First-principles data

r2SCAN meta-GGA predicts that LaCuIn4 (Cmcm) has a cell volume V (24 atoms) of 570.0 Å³.
r2SCAN meta-GGA gives Ca4Cu3ThO12 (Im-3, #204) a unit cell volume of 521.2 Å³, a number of atoms in the cell of 40 and a volume per atom of 13.03 Å³.